monoclinic Sb2Se (P2/m) by HSE06 => computed E_gap with SO coupling 0.00 eV
cubic NaAc2FeS6 (Fm-3m) by r2SCAN => ΔE_f -1.4 eV atom⁻¹
Ca4AgO5 (C2/m) by r2SCAN => average volume per atom 14 A^3/atom
pyrochlore Yb2V2O7 by r2SCAN+U => spin polarisation P(E_F) -100 %
Sc2O2Se (P-3m1) by SevenNet-l3i5 (machine-learned potential) => frequency of the lowest Γ-point optical mode (negative values denote imaginary frequencies) 114.0 cm-1
triclinic C18H46Cl2N2O2Si2 (P-1) by r2SCAN+rVV10 => computed direct band gap 5.73 eV
rhombohedral In2S2Te (R3m) by vdW-DF2 => ΔE_f -0.4 eV atom⁻¹
ScAu2Al (Fm-3m) by r2SCAN => Tc with μ* = 0.10 5.6 K, Tc with μ* = 0.16 4.3 K
LaCuZnSi2 (I-4m2) by r2SCAN => imaginary part of the interband dielectric function at 0.5 eV 32, imaginary part of the interband dielectric function at 0.75 eV 25, imaginary part of the interband dielectric function at 1 eV 29, imaginary part of the interband dielectric function at 1.25 eV 26, imaginary part of the interband dielectric function at 1.5 eV 22, imaginary part of the interband dielectric function at 2 eV 20
cubic Co11Si5 (Pm-3m) by MS-PBEl => DOS within ~0.4 eV of E_F 0.397 states/eV per atom, spin polarization near the Fermi level 11.91 %, largest atomic spin magnetic moment 1.424 μB
tetragonal Au2Sn (I4/mcm) by MS-PBEl (remark: doubtful: it includes the strain energy of another functional's geometry) => ΔE_f -0.1 eV atom⁻¹
monoclinic Co3O2F4 (P21/c) by r2SCAN+U => root-mean-square displacement of Co along one axis at 298 K 0.070 Å, root-mean-square displacement of O along one axis at 298 K 0.084 Å, root-mean-square displacement of F along one axis at 298 K 0.093 Å